Calculated properties

Within r2SCAN+U, alpha-cobalt metavanadate (C2/m) (at 600 K) is found to have an a-axis κph within one 100 nm crystallite of 2.1 W/mK, a lattice thermal conductivity κL of an individual 100 nm crystallite along the b axis of 3.8 W/mK and a κL ∥ c (within one 100 nm grain) of 2.1 W/mK. Within SevenNet-l3i5 (machine-learned potential), Li2CdCoN2 (Cm) is found to have a polycrystalline shear modulus in the Voigt-Reuss-Hill approximation of 23.77 GPa, a Young's modulus (Voigt–Reuss–Hill average) of 64.07 GPa, an elastic tensor component C11 of 147.1 GPa, an elastic tensor component C12 of 95.55 GPa, an elastic tensor component C13 of 32.39 GPa and an elastic tensor component C33 of 79.50 GPa. Within r2SCAN+U+rVV10, AgFe2Cl8 (C2/m) is found to have an E_hull of 72 meV atom⁻¹ and a ρ_calc of 2.95 g/cm³. Mg2Zn3Sn (P6_3/mmc) was studied in DFT-r2SCAN, where its shear modulus G equals 27.0 GPa, its Young modulus equals 69.7 GPa, its Poisson coefficient equals 0.29, its ρ_calc equals 5.21 g/cm³, its K equals 52.1 GPa and its AU equals 1.4. The (0001) facet of C14 NbMn2 was studied in DFT-r2SCAN, where its surface energy γ equals 2.6 J m⁻². Within DFT-HSE06, Sr2YZrO6 (P2_1/c) is found to have a theoretical Eg of 0.0 eV. cubic CoAl(100)/orthorhombic SrBi2Ta2O9(100) was studied in r2SCAN+rVV10 (remark: this method failed a lab check: work of separation), where its interfacial work of separation equals 3.13 J m⁻². Within DFT-r2SCAN, ScIn(PO4)2 (I-4m2) (at 600 K) is found to have a κ_lat of 4.9 W/mK, a lattice thermal conductivity κ_pure of isotopically pure material of 4.9 W/mK, a lattice thermal conductivity including grain-boundary scattering (100 nm grains) of 4.1 W/mK, a thermal diffusivity of the lattice of 1.5 mm²/s, a volumetric specific heat at constant volume of 3.34 MJ/(m³ K) and a Cv-weighted anharmonic phonon linewidth as % of frequency of 3.0. Within r2SCAN with HSE06 band edges, La_Sr in SrBiO2Br (Cmcm) (in the growth that favours it most) (remark: further charges may be stable) is found to have a formation energy ΔEf with the Fermi level at the center of the bandgap of 0.05 eV. pseudocubic cadmium indium selenide was studied in r2SCAN+rVV10, where its vibrational free energy at 50 K equals 23 meV atom⁻¹, its vibrational free energy at 100 K equals 17 meV atom⁻¹, its vibrational free energy at 200 K equals -9 meV atom⁻¹, its vibrational free energy at 298 K equals -47 meV atom⁻¹, its vibrational free energy at 600 K equals -205 meV atom⁻¹ and its vibrational free energy at 1000 K equals -474 meV atom⁻¹. Within optPBE-vdW, RbNaZnF6 (P312) (remark: doubtful: a missing or small moment may come from starting with too little spin, or none) is found to have a D(E) averaged from about 0.2 eV below to about 0.2 eV above EF of 2.031 states/eV per atom. Within DFT-r2SCAN, MgZr2Zn2 (Cmmm) is found to have an unscreened Drude plasma frequency ħω_p of 3.40 eV, a minimum unscreened plasma energy over polarizations of 3.02 eV, a lowest plasmon frequency of 14.75 eV, a −Re(ε)/Im(ε) at a wavelength of 633 nm of 0.17, a solar absorptance of an opaque sample of 43 % and a T_vis of a 10 nm film of 24 %. Al_Ni⁰ in NiCu2Al (I-4m2) (32-atom cell, from the pure elements) was studied in rMS-RPBEl (remark: doubtful: it includes the strain energy of another functional's geometry), where its formation enthalpy equals 0.5 eV. CaNb2Ga4 (I4/mmm) was studied in DFT-r2SCAN, where its CIE 1976 lightness equals 74, its a* value equals -2, its b* coordinate in CIELAB colour space equals 3 and its metric chroma C*ab equals 4. CaY2InN (P4/mmm) was studied in SevenNet-0 (machine-learned potential), where its lowest zone-center optical phonon frequency (negative if imaginary) equals 61.43 1/cm. Ba3Lu2O6 (I4/mmm) was studied in DFT-r2SCAN, where its ion-clamped dielectric constant equals 3.92, its ionic permittivity equals 18.8, its index of refraction (n) equals 1.98, its n_max − n_min equals 0.059, its sub-gap reflectivity R equals 0.108 and its electronic dipole polarizability equals 23.3 Å³ per formula unit. Within r2SCAN + SOC, p-type transport in lithium hydrogen tartrate (C4H5LiO6) (P2_1) (remark: The holes are so heavy that they may hop rather than move in bands, which the calculation assumes) is found to have a max. power factor/τ (T = 300 K) of 14 ×10¹⁰ W/(m K² s), a max. power factor/τ (T = 600 K) of 13 ×10¹⁰ W/(m K² s) and a max. power factor/τ (T = 900 K) of 11 ×10¹⁰ W/(m K² s). Within PBEsol + SOC, Sc4SbS2 (Cmcm) is found to have a superconducting transition temperature for μ* = 0.10 of 0.00 K and a superconducting transition temperature for μ* = 0.16 of 0.00 K. Y2Ge (I2_12_12_1) was studied in DFT-r2SCAN, where its ρ_calc equals 5.29 g/cm³, its decomposition energy ΔEd (compound minus competing phases) equals 33 meV atom⁻¹, its energy of cohesion equals 4.83 eV atom⁻¹ and its total DOS at the Fermi energy equals 0.52 per eV per atom. Sr(111) on TaN-ended Ta2N(11−21) (ε-Fe2N structure) was studied in r2SCAN+rVV10, where its interfacial work of separation equals 1.75 J m⁻², its Young–Dupré contact angle equals 0 degrees and its interlayer distance at the interface equals 2.71 Å. Within DFT-r2SCAN, the (100) facet of CaIrZn3 (P4/nmm) (outermost layer a half-occupied layer of Zn, subsurface CaIrZn) is found to have a tensile surface stress τ averaged over in-plane directions of 1.3 N/m. Within r2SCAN+rVV10, Ag3VSe3S (R3m) is found to have an Ag RMS displacement per axis at 298 K of 0.199 Å, a V RMS displacement per axis at 298 K of 0.124 Å, a Se RMS displacement per axis at 298 K of 0.162 Å and a S RMS displacement per axis at 298 K of 0.157 Å. Within DFT-r2SCAN, FeCo3Al2 (P4/mmm) is found to have a CIE 1976 lightness of 78, an a* value of 1, a b* coordinate in CIELAB colour space of -2 and a metric chroma C*ab of 3. Holes in La3Zn3Ge2SbO14 (P321) was studied in r2SCAN + SOC (remark: The holes are so heavy that they may hop rather than move in bands, which the calculation assumes), where its max. power factor/τ (T = 300 K) equals 9.8 ×10¹⁰ W/(m K² s), its max. power factor/τ (T = 600 K) equals 13 ×10¹⁰ W/(m K² s) and its max. power factor/τ (T = 900 K) equals 14 ×10¹⁰ W/(m K² s).